Computed values

crystal	symmetry	theory	cell volume (20 atoms) [Å³]
cubic Co2Mg3	P4_132, cubic	revTPSS	304.4